Simulation summary

formula & symmetry & case & functional & remark & result \\
\hline
La3AcO4Cl4 & Pmm2 & - & DFT (r2SCAN) & - & average Bader volume of La 19.3 Å3; average Bader volume of Ac 21.6 Å3; average Bader volume of O 13.1 Å3; average Bader volume of Cl 27.4 Å3 \\
ScZr$_{3}$ intermetallic & P$\bar{6}$m2 & - & DFT (PBEsol) & - & lowest zone-center optical phonon frequency (negative if imaginary) 60.69 cm⁻¹; phonon-limited basal-plane resistivity at 300 K 60.19 μΩ cm; 300 K lattice-scattering resistivity along c 97.84 μΩ cm; electron-phonon interaction constant lambda 0.480; electronic mean free path at T = 300 K 3.323 nm \\
C₅H₅ClIAs & #11 & at a pressure of 3 GPa & rVV10 & doubtful: the cell isn't fully relaxed & electron effective mass 1.36 m_0 \\
scandium iridium fluoride (ScIrF$_{6}$) & R$\bar{3}$ & electron carriers & r2SCAN with spin–orbit coupling & - & S (300 K, doping 1e+18 cm⁻³) -738 μV/K; S (300 K, doping 1e+19 cm⁻³) -540 μV/K; S (300 K, doping 1e+20 cm⁻³) -341 μV/K; S (300 K, doping 1e+21 cm⁻³) -145 μV/K \\
zinc beryllium oxide (Zn$_{2}$BeO$_{3}$) & Imm2 & - & hybrid DFT (HSE06) & - & calculated min. direct gap 3.57 eV; calculated density 5.22 g/cm^3; ΔE vs. competing phases 76 meV/atom \\
C13H11F6N4P & P21/m & - & r2SCAN+rVV10 & - & electron effective mass 21.00 m_0 \\
cesium gadolinium cadmium telluride (CsGdCdTe$_{3}$) & Cmcm & temp. 300 K & r2SCAN+rVV10 & - & grain-interior phonon thermal conductivity parallel to a at 100 nm grain size 1.2 W/m·K; lattice thermal conductivity κ$_{L}$ of an individual 100 nm crystallite along the b axis 0.36 W/m·K; phonon thermal conductivity in the c direction inside one 100 nm grain 0.87 W/m·K \\
Ti5C2N3 & P-6m2 & - & DFT (PBEsol) & - & B$_{0}$ 255 GPa \\
zirconium copper arsenide (ZrCu$_{2}$As$_{2}$) & P$\bar{3}$m1 & - & DFT (r2SCAN) & - & resistivity × MFP, worst axis 53.4 ×10⁻¹⁶ Ω m² \\
Ta$_{15}$Co intermetallic & Cmmm & - & SevenNet-0 (machine-learned potential) & - & lowest zone-center optical phonon frequency (negative if imaginary) 39.25 cm⁻¹ \\
magnesium tin nitride (MgSnN$_{2}$) & Pna2$_{1}$ & (100) surface, MgSnN$_{2}$ termination above MgSnN$_{2}$, from the bulk band edges & hybrid DFT (HSE06) & - & surface ionization energy 5.94 eV \\
barium vanadium molybdenum oxide (BaVMo$_{2}$O$_{8}$) & P$\bar{3}$m1 & - & r2SCAN+U & - & average Bader charge of Ba 1.68 e; average Bader charge of V 1.77 e; average Bader charge of Mo 2.71 e; average Bader charge of O -1.11 e \\
calcium bismuth telluride (CaBi$_{2}$Te$_{4}$) & R$\bar{3}$m & - & HSEsol & - & V/N 33.6 Å³ per atom \\
gallium aluminum phosphide (Ga$_{3}$AlP$_{4}$) & P$\bar{4}$3m & Ga vacancy defect & r2SCAN with HSE06 band edges & - & (2−/3−) triple acceptor level above the valence band 1.42 eV; (2−/3−) triple acceptor level below the conduction band 0.88 eV \\
calcium silver copper fluoride (CaAgCuF$_{6}$) & P$\bar{1}$ & - & r2SCAN+U & - & V/N 13.8 Å³ per atom \\
CoPaON & P4/mmm & - & DFT (r2SCAN) & - & plasma energy ħω_p 3.08 eV; RMS Fermi velocity 2.94 ×10⁵ m/s; product of electrical resistivity ρ and carrier mean free path λ 16.0 ×10⁻¹⁶ Ω m²; minimum plasma frequency 2.44 eV; maximum plasma frequency 3.36 eV; resistivity scaling figure of merit ρλ for the best axis 13.7 ×10⁻¹⁶ Ω m² \\
AgSnSiSe$_{4}$ & I$\bar{4}$ & - & r2SCAN+rVV10 & - & magnetisation μ$_{0M}$ 0.035 T; spin polarization of the density of states at the Fermi level -11 % \\
cesium potassium gold antimonide (CsK$_{3}$Au$_{2}$Sb$_{2}$) & Pm & - & DSH & - & calculated largest gap near E$_{F}$ 1.734 eV; calculated energy gap between occupied and unoccupied states 1.734 eV \\
Pb$_{4}$O(BO$_{3}$)(PO$_{4}$) & P2$_{1}$/c & B vacancy defect, in the growth regime where the defect forms most readily & r2SCAN with HSE06 band edges & - & defect formation energy ΔH$_{D}$,q (q = -3, E$_{F}$ = E$_{V}$) 7.58 eV \\
ZnMo2O7 & P21 & electrons & r2SCAN with spin–orbit coupling & - & S (300 K, doping 1e+18 cm⁻³) -735 μV/K; S (300 K, doping 1e+19 cm⁻³) -536 μV/K; S (300 K, doping 1e+20 cm⁻³) -339 μV/K; S (300 K, doping 1e+21 cm⁻³) -149 μV/K \\
Y$_{3}$InCN & P6$_{3}$mc & spin-orbit: if heavy & r2SCAN with the coupling to phonons & - & r2SCAN electronic specific heat coefficient γ, including any spin-orbit correction 10.44 mJ/(mol K²) \\
NiRhPd$_{4}$ intermetallic & C2/m & - & DFT (r2SCAN) & metallic, and in good metals electrons carry most of the heat & bulk modulus divided by modulus of rigidity 2.59; longitudinal sound velocity 5.00 km s⁻¹; sound velocity v$_{T}$ (shear mode) 2.53 km s⁻¹; average acoustic velocity 2.83 km s⁻¹; Debye temp. 348 K; lower limit of lattice thermal conductivity 0.95 W/m·K \\
Cu4Si4As4SeS3 & R3m & interstitial H & the study of a defect (r2SCAN, against HSE06's band edges) & - & energy of formation of the defect with the Fermi energy at the gap centre, in the growth limit that favours it 1.73 eV \\
Y3Pt7Ga4 & C2/m & - & DFT (r2SCAN) & - & mean imaginary dielectric constant ε₂ due to interband transitions at wavelengths of 800 to 2500 nm 38 \\
nickel palladium oxide (NiPd$_{3}$O$_{6}$) & R3 & - & r2SCAN+U & - & V/N 10.9 Å³ per atom \\
yttrium gallium carbide (Y$_{4}$Ga$_{2}$C) & I4/mmm & - & DFT (r2SCAN) & - & plasmonic figure of merit −ε′/ε″ at 633 nm 0.02; α$_{s}$ (opaque sample) 48 %; T$_{vis}$ of a 10 nm film 25 %; hyperbolic window width 0.00 eV; mean imaginary dielectric constant ε₂ due to interband transitions at wavelengths of 800 to 2500 nm 22 \\
barium strontium oxide (BaSr$_{3}$O$_{4}$) & Cmmm & Sr-site Tb, 2b site (0.5, 0, 0), under growth conditions most favorable to the defect & r2SCAN with HSE06 band edges & - & E$_{form}$ (E$_{F}$ at midgap) -1.58 eV \\
Bi$_{6}$Cu$_{3}$S$_{10}$I & Pnma & geometry optimized with r2SCAN & r2SCAN0 & - & calculated E$_{gap}$ 2.17 eV \\
Ga$_{8}$Se$_{5}$S$_{3}$ & P3m1 & at 2 GPa & DFT (LDA) & - & calculated E$_{gap}$ 0.88 eV \\
Sr2PbB3P3O15 & C2 & +1% uniaxial strain along [100] & HSEsol & - & calculated direct band gap 6.726 eV \\
Ni(111)/Ta$_{2}$C(01$\bar{1}$1) stack & - & - & r2SCAN+rVV10 & - & equilibrium interfacial distance d$_{0}$ 2.01 Å \\
Ti$_{3}$TaIn$_{2}$ intermetallic & P$\bar{3}$m1 & - & DFT (r2SCAN) & - & number of electrons in occupied 3d states per Ti atom 2.9; normalized first moment of the occupied Ti 3d projected density of states about E$_{F}$ -1.27 eV; number of electrons in occupied 5d states per Ta atom 4.2; normalized first moment of the occupied Ta 5d projected density of states about E$_{F}$ -1.26 eV; number of electrons in occupied 5s states per In atom 1.1; normalized first moment of the occupied In 5s projected density of states about E$_{F}$ -6.20 eV \\